Simulation summary

Mn4PAs3 [Pm]
functional: MACE-MPA-0 (machine-learned potential)
volume of the unit cell (8 atoms): 109.5 Å³
volume per atom: 13.69 Å³

BiB3S6 [P21/c]
functional: r2SCAN+rVV10
volume of the unit cell (Z = 4): 871.2 Å³
volume per atom: 21.78 Å³

Na5Sn2 [R-3m]
functional: r²SCAN
volume of the unit cell (hexagonal axes, Z = 3): 563.9 Å³

B2 CoAl [Pm-3m]
functional: revPBE
volume of the unit cell (Z = 1): 23.60 Å³
volume per atom: 11.80 Å³

Mg14ZnIn [Amm2]
functional: PBE
volume of the unit cell (32 atoms): 713.5 Å³

diaboleite (Pb2Cu(OH)4Cl2)
functional: r2SCAN+U+rVV10
volume of the unit cell (13 atoms): 185.9 Å³

CdSnO2 [P4mm]
functional: PBE+D3(BJ)
volume of the unit cell (4 atoms): 68.11 Å³

SnAl7 [P4/mmm]
functional: r²SCAN
volume of the unit cell (8 atoms): 138.9 Å³

MnSiO3 [C2/c]
functional: r2SCAN+U
volume of the unit cell: 464.4 Å³
number of formula units Z: 8

B8 BeSe
functional: r²SCAN
volume of the unit cell: 59.36 Å³
number of atoms in the cell: 4

Ba10As4O3 [I4/mmm]
functional: r2SCAN+rVV10
volume of the unit cell: 1036 Å³
number of formula units Z: 2
volume per atom: 30.48 Å³

GdZrAu2Ga2 [P-6m2]
functional: r²SCAN
volume of the unit cell (6 atoms): 118.9 Å³

wolframite InTaO4
functional: HSE06
volume of the unit cell (Z = 2): 144.8 Å³

CeBe4N4 [I4/m]
functional: PBE
volume of the unit cell: 154.4 Å³
number of formula units Z: 2

α-CsPbI3
functional: PBE
volume of the unit cell (5 atoms): 261.9 Å³

KBSe2 [C2/c]
functional: r2SCAN+rVV10
volume of the unit cell (16 atoms): 393.6 Å³

PoOBr2 [C2/m]
functional: r2SCAN+rVV10
volume of the unit cell: 450.7 Å³
number of formula units Z: 4

SrCaCo(PO4)2 [P-1]
functional: r2SCAN+U
volume of the unit cell (26 atoms): 327.9 Å³
volume per atom: 12.61 Å³

wurtzite GaP
functional: GFN1-xTB (tight binding)
volume of the unit cell: 90.16 Å³
number of formula units Z: 2
volume per atom: 22.54 Å³

TiIn [Pnma]
functional: r2SCAN+D3(BJ)
volume of the unit cell: 150.4 Å³
number of atoms in the cell: 8

LiYGe [P-62m]
functional: r2SCAN+rVV10
volume of the unit cell: 182.4 Å³
number of atoms in the cell: 9
volume per atom: 20.27 Å³

Si2GeSn [P3m1]
functional: revPBE
volume of the unit cell: 204.2 Å³
number of atoms in the cell: 8

LiGaSi [P6_3mc]
functional: r²SCAN
volume of the unit cell: 97.02 Å³
number of formula units Z: 2

Mo2Pt2Se7Te [P3m1]
functional: r2SCAN+rVV10
remark: doubtful: a missing or small moment may come from starting with too little spin, or none
volume of the unit cell (12 atoms): 265.8 Å³

ZrTi2Ni3PdAs4 [Pm]
functional: r²SCAN
volume of the unit cell: 172.2 Å³
number of atoms in the cell: 11

Fr2CaAt4 [I4/mmm]
functional: r2SCAN+rVV10
volume of the unit cell: 766.4 Å³
number of atoms in the cell: 14

HgZnTe2 [P-4m2]
functional: Stillinger-Weber (force field)
volume of the unit cell: 247.4 Å³
number of atoms in the cell: 8

Hf2PS2 [R-3m]
functional: optB88-vdW
volume of the unit cell (hexagonal axes, Z = 3): 308.3 Å³
volume per atom: 20.56 Å³

emplectite CuBiS2
functional: PBE+D3(BJ)
volume of the unit cell: 343.2 Å³
number of atoms in the cell: 16
volume per atom: 21.45 Å³

Sc4IrCu2Zn [R-3m]
functional: PBEsol
volume of the unit cell (hexagonal axes, 24 atoms): 403.7 Å³

Ti2MnCdC [P4/mmm]
functional: GAM
remark: doubtful: a missing or small moment may come from starting with too little spin, or none
volume of the unit cell: 69.56 Å³
number of formula units Z: 1
volume per atom: 13.91 Å³

LiIn2SbTe2 [I-4m2]
functional: r²SCAN
volume of the unit cell: 406.9 Å³
number of formula units Z: 2